First-principles data

DFT-PBEsol run on LaKSSe (space group R3m) finished: cell volume (hexagonal axes) = 356.6 Å³, number of formula units Z = 3, volume per atom = 29.72 Å³
r2SCAN+rVV10 run on TaBF8 (space group P-1) finished: unit cell volume (Z = 4) = 511.2 Å³, volume per atom = 12.78 Å³
DFT-r2SCAN run on HfSc₄ (space group Cmmm) finished: unit cell volume = 240.2 Å³, number of atoms in the cell = 10
EAM (force field) run on Al₅CuAg₄ (space group P6̄m2) (remark: doubtful: it relaxed to a cell whose proportions differ from the given one's by over 8%) finished: volume of the conventional unit cell (Z = 1) = 163.5 Å³